{"formula": "Cu₂MnSnTe₄", "sg": "I-42m", "xc": "r2SCAN+rVV10", "shear modulus [GPa]": 19.3, "Young's modulus [GPa]": 51.5, "Poisson ratio": 0.33, "density [g/cm³]": 5.83, "hydrostatic bulk modulus [GPa]": 51.1, "universal anisotropy index": 0.75}